Calculated properties

Task: estimate the r²SCAN+rVV10 result for AgCd5Cl12 in C2/m.
Answer: Weiss constant θ -0.60 K

Q: What does r2SCAN give for GeNi2Se3 in Imm2?
A: The Weiss constant θ is -24 K.